First-principles data

compound, symmetry, theory, remark, formation enthalpy [eV atom⁻¹]
Ag2Rh3Zn, P4/mmm, PET-OMat-S (machine-learned potential), -, 0.14
tetragonal VMo4Ir5 intermetallic, #123, r²SCAN, -, -0.36
LaY4Au5, P4/mmm, r²SCAN, -, -0.90
triclinic N4O8Zr7, #1, r²SCAN, -, -3.02
Y2ZnIn, Amm2, PET-MAD-S 1.6 (machine-learned potential), -, -0.50
rhombohedral francium ruthenium fluoride FrRuF6, #166, r²SCAN, -, -2.39
trigonal barium aluminum chromium fluoride Ba2AlCr2F11, #145, r2SCAN+U, -, -3.59
Na3NbO4, C2/m, r²SCAN, -, -2.44
Cs3Sr4F12, Im-3, r²SCAN, -, -3.50
Cs2Li2SiS4, P-1, r2SCAN+rVV10, -, -1.42
tetragonal HfTa2Fe3 intermetallic, #123, r²SCAN, -, -0.08
hexagonal CoZn5 intermetallic, #189, r²SCAN, -, 0.02
HfZrSi4C6, Cm, SG4, -, -0.06
trigonal GeO6Sc2Zn, #164, BEEF-vdW, -, -2.25
cubic LaRh4Bi intermetallic, #216, r²SCAN, -, -0.35
monoclinic sodium yttrium bismuth selenide Na2YBiSe4, #10, r2SCAN+D3(BJ)-ATM, -, -1.44
tetragonal CrMoCo8 intermetallic, #83, GGA-PBEsol, doubtful, 0.04
cubic cesium silver promethium chloride Cs2AgPmCl6, #225, r2SCAN+rVV10, -, -2.21
inverse spinel cobalt gallate, #74, r²SCAN, -, -1.81
Mg3Cu4Al, P4/mmm, GGA-PBEsol, -, -0.11
Ti2TaAl5, Pmmm, GGA-PBEsol, -, -0.38
monoclinic GeLi2Se2, #11, r2SCAN+rVV10, -, -0.91
monoclinic NiRhIr2 intermetallic, #12, r²SCAN, -, 0.00
orthorhombic F6NO2V, #65, r2SCAN+D3(BJ)-ATM, -, -2.01